Computed values

| crystal | symmetry | case | theory | average volume per atom [Å3/atom] |
|---|---|---|---|---|
| SnPb3MgS5 | R3m, no. 160 | -3.6% strain applied along the [0001] axis | PBEsol | 23.4 |